Simulation summary

* V2TcRu in Fm-3m: PBEsol total magnetic moment per atom 0.0 μB per atom
* Cd3STe2 in I-4m2: PET-OMAD-S (machine-learned potential) (remark: without LO-TO splitting) highest optical phonon frequency at Γ 234 cm-1
* BaNdInO4 in Cmcm, No. 63: r2SCAN density 6.85 g/cm³
* Bi2Sb4Se6Te3, sheet, +2.4% biaxial strain in its plane: PBE harmonic mean of the directional hole effective masses 0.984 m0, E_strain 8.461 meV atom⁻¹, average in-plane stress σ_2D (+ tensile, − compressive) 1.755 N/m